Crystal, Symmetry, Theory, Remark, Result
tetragonal Pd-Pt-Cu compound PdPt₅Cu₂, "I4/mmm, #139", DFT (PBEsol), -, unit cell volume (Z = 2) 225.8 Å³
scheelite-type Mo₂NaO₈Sm, "I-4, #82", HSE06 hybrid DFT, -, unit cell volume (Z = 2) 316.3 Å³
rhombohedral AlF₃ (aluminum fluoride), "R32, #155", r2SCAN meta-GGA, -, "unit cell volume (hexagonal axes, 24 atoms) 266.2 Å³; volume per atom 11.09 Å³"
orthorhombic Sc-Rh-Cu compound Sc₄RhCu₃, "Pmmm, #47", r2SCAN meta-GGA, -, unit cell volume 134.9 Å³; number of atoms in the cell 8
orthorhombic ZrS₂ (zirconium sulfide), "Pbca, #61", r2SCAN meta-GGA, -, unit cell volume (Z = 8) 483.1 Å³
AgSbSn2O6, R3, CHGNet 0.3.0 (machine-learned potential), -, "unit cell volume (hexagonal axes, 30 atoms) 453.0 Å³"
tetragonal BaPt₂As (barium platinum arsenide), "I-42d, #122", PET-MAD-S 1.6 (machine-learned potential), doubtful, unit cell volume 447.2 Å³; number of atoms in the cell 16
monoclinic CoFeGe₂O₆, "C2/c, #15", r²SCAN+U, -, unit cell volume 450.0 Å³; number of formula units Z 4
orthorhombic C₁₉H₅₂Br, "Pmm2, #25", r²SCAN+rVV10, -, unit cell volume (72 atoms) 684.7 Å³
tetragonal YCoGa₃Ge (yttrium cobalt gallium germanide), "I4mm, #107", r2SCAN meta-GGA, -, unit cell volume (24 atoms) 413.5 Å³; volume per atom 17.23 Å³
TaTi3V2Cu2, Pmm2, r²SCAN+D3(BJ), -, unit cell volume (Z = 1) 114.5 Å³
monoclinic HgGa₂PbBr₄ (mercury gallium lead bromide), "C2/m, #12", HSE06 hybrid DFT, -, unit cell volume 537.8 Å³; number of formula units Z 2